First-principles data

With r2SCAN+rVV10, we obtain for La3 Mn1 S6 (Cmc21) a minimum Mn–S interatomic distance of 2.26 Å and a minimum La–S interatomic distance of 2.78 Å.

Calculations on Cl4 Co1 K1 Tl1 (P21/m) with r2SCAN+U+rVV10 yield a minimum Co–Cl interatomic distance of 2.26 Å, a minimum K–Cl interatomic distance of 3.10 Å and a minimum Tl–Cl interatomic distance of 3.12 Å.

With DFT (r2SCAN), we obtain for Co1 Pd5 Ti6 (C2/m) a minimum Ti–Co interatomic distance of 2.60 Å and a minimum Ti–Pd interatomic distance of 2.66 Å.

Calculations on La2Co2AlC (Immm) with DFT (r2SCAN) yield a minimum Co–C interatomic distance of 1.77 Å, a minimum Co–Al interatomic distance of 2.45 Å and a minimum La–C interatomic distance of 2.72 Å.